{"formula": "perovskite NaMnF₃", "xc": "r2SCAN+D4", "cell volume [Å³]": 249.6, "number of formula units Z": 4}